the orthorhombic BaTiO3(010)/CdP2(100) interface was studied in r²SCAN+rVV10, where its work of separation (WoS) equals 0.887 J m-2, its d_min (film–substrate) equals 2.20 Å and its interface dipole potential equals -0.489 eV. the Cu2HgGeS4(001)/Ba3V2O8(01-12) interface was studied in r²SCAN+rVV10, where its work of separation (WoS) equals 0.66 J m-2, its d_min (film–substrate) equals 1.93 Å and its interface dipole potential equals 1.35 eV. the LiPd(0001)/Sb2Te3(0001) interface was studied in r²SCAN+rVV10 (remark: this method failed a lab check: work of separation), where its work of separation (WoS) equals 1.19 J m-2. the PbZrO3(100)/CuInSe2(110) interface was studied in r²SCAN+rVV10, where its work of separation (WoS) equals 0.615 J m-2, its d_min (film–substrate) equals 2.03 Å and its interface dipole potential equals -0.734 eV. Within r²SCAN+rVV10, the Pd2Ge(10-11)/Cu(111) interface, coincidence cell 3 is found to have a work of separation (WoS) of 2.55 J m-2, a d_min (film–substrate) of 2.42 Å and a work function difference (Pd2Ge minus Cu) of -0.351 eV. RuAl(110) bonded to VB(101) was studied in r²SCAN+rVV10, where its interfacial cleavage energy equals 4.26 J m-2, its work of adhesion Wad (at most 2γ_metal) equals 4.26 J m-2, its contact angle equals 55 ° and its metal–substrate distance equals 1.75 Å. the Bi2S3(100)/tetragonal BaTiO3(110) interface was studied in r²SCAN+rVV10, where its work of separation (WoS) equals 0.69 J m-2, its d_min (film–substrate) equals 2.79 Å and its interface dipole potential equals 0.22 eV. R-3m Sb2Te3(0001) on Fm-3m Rb2Se(111) was studied in r²SCAN+rVV10, where its work of separation (WoS) equals 0.21 J m-2, its d_min (film–substrate) equals 3.56 Å and its interface dipole potential equals 1.21 eV. Within r²SCAN+rVV10, the DyCl3(010)/Ca5P3O12F(10-11) interface is found to have a work of separation (WoS) of 0.50 J m-2, a d_min (film–substrate) of 2.21 Å and an interface dipole potential of 0.09 eV. Within r²SCAN+rVV10, Fe(110) bonded to baddeleyite-type HfO2(111) (remark: this method failed a lab check: a work of adhesion's change between two substrates) is found to have an interfacial cleavage energy of 1.70 J m-2, a work of adhesion Wad (at most 2γ_metal) of 1.70 J m-2 and a contact angle of 114 °. the CuAlS2(101)/YScO3(001) interface was studied in r²SCAN+rVV10, where its work of separation (WoS) equals 1.69 J m-2, its d_min (film–substrate) equals 1.76 Å and its interface dipole potential equals 2.30 eV. the Ti3AlC(100)/LaCuO2(01-12) interface was studied in r²SCAN+rVV10 (remark: this method failed a lab check: work of separation), where its work of separation (WoS) equals 2.04 J m-2. Within r²SCAN+rVV10, the LaOBr(001)/InGaP2(100) [zincblende (110)] interface is found to have a work of separation (WoS) of 0.193 J m-2, a d_min (film–substrate) of 3.41 Å and an interface dipole potential of -0.271 eV. Within r²SCAN+rVV10, the MgSe(100)/FeS2(100) interface is found to have a work of separation (WoS) of 1.14 J m-2, a d_min (film–substrate) of 2.49 Å and an interface dipole potential of -0.759 eV. Within r²SCAN+rVV10, the ThRh3(100)/cubic TaN(100) interface, coincidence cell 2 is found to have a work of separation (WoS) of 4.08 J m-2, a d_min (film–substrate) of 2.30 Å and a work function difference (ThRh3 minus TaN) of 1.81 eV. the ZnO(10-10)/cubic ZrO2(111) interface was studied in r²SCAN+rVV10, where its work of separation (WoS) equals 1.33 J m-2, its d_min (film–substrate) equals 1.95 Å and its interface dipole potential equals -0.26 eV.